TaAg3Se2S2 in #35, n-type carriers; r2SCAN + SOC; (S²σ/τ)_max at T = 300 K: 15 ×10¹⁰ W/(m K² s); (S²σ/τ)_max at T = 600 K: 23 ×10¹⁰ W/(m K² s); (S²σ/τ)_max at T = 900 K: 23 ×10¹⁰ W/(m K² s)
In2SrN2 in #194, hole carriers; r2SCAN + SOC (remark: The undoped crystal's own electrons and holes change the coefficient by 10 μV/K or more up to 10¹⁹ per cm³ at 900 K, and the second set's often at heavier doping and lower temperature too. Those values hang on the gap, and on giving electrons and holes the same relaxation time. r2SCAN usually makes a gap too narrow. HSE06 gives these bands a gap of 1.12 eV); (S²σ/τ)_max at T = 300 K: 8.2 ×10¹⁰ W/(m K² s); (S²σ/τ)_max at T = 600 K: 16 ×10¹⁰ W/(m K² s)
HgTl2SiSe4 in #121, hole carriers; HSE06 + SOC; (S²σ/τ)_max at T = 300 K: 5.6 ×10¹⁰ W/(m K² s); (S²σ/τ)_max at T = 600 K: 12 ×10¹⁰ W/(m K² s); (S²σ/τ)_max at T = 900 K: 19 ×10¹⁰ W/(m K² s)
AgYSe2 in #19, hole carriers; HSE06 + SOC; (S²σ/τ)_max at T = 600 K subject to abs(S) ≥ 100 μV/K: 8.0 ×10¹⁰ W/(m K² s); (S²σ/τ)_max at T = 900 K subject to abs(S) ≥ 100 μV/K: 18 ×10¹⁰ W/(m K² s)
Ca2Ge7O16 in #117, n-type carriers; r2SCAN + SOC; (S²σ/τ)_max at T = 300 K: 2.5 ×10¹⁰ W/(m K² s); (S²σ/τ)_max at T = 600 K: 7.2 ×10¹⁰ W/(m K² s); (S²σ/τ)_max at T = 900 K: 13 ×10¹⁰ W/(m K² s)
CsPbCO3F in #187, hole carriers; HSE06 + SOC; (S²σ/τ)_max at T = 300 K: 9.3 ×10¹⁰ W/(m K² s); (S²σ/τ)_max at T = 600 K: 26 ×10¹⁰ W/(m K² s); (S²σ/τ)_max at T = 900 K: 40 ×10¹⁰ W/(m K² s)
NbAu3Te2Se2 in #35, hole carriers; HSE06 + SOC; (S²σ/τ)_max at T = 300 K subject to abs(S) ≥ 100 μV/K: 2.2 ×10¹⁰ W/(m K² s); (S²σ/τ)_max at T = 600 K subject to abs(S) ≥ 100 μV/K: 17 ×10¹⁰ W/(m K² s)
VFe4AlSi2 in R-3m, holes; r2SCAN + SOC (remark: The undoped crystal's own electrons and holes change the coefficient by 10 μV/K or more up to 10¹⁸ per cm³ at 600 K and up to 10¹⁹ at 900 K, and the second set's often at heavier doping and lower temperature too. Those values hang on the gap, and on giving electrons and holes the same relaxation time); (S²σ/τ)_max at T = 300 K: 10 ×10¹⁰ W/(m K² s); (S²σ/τ)_max at T = 600 K: 29 ×10¹⁰ W/(m K² s); (S²σ/τ)_max at T = 900 K: 55 ×10¹⁰ W/(m K² s)